{"compound": "antimonselite (Sb2Se3)", "method": "r²SCAN+D4", "unit-cell volume [Å³]": 561.6, "number of formula units Z": 4, "volume per atom [Å³]": 28.08}
{"compound": "Zn2CoTa2O8", "space_group": "C2/c", "method": "r²SCAN+U", "unit-cell volume (52 atoms) [Å³]": 584.0, "volume per atom [Å³]": 11.23}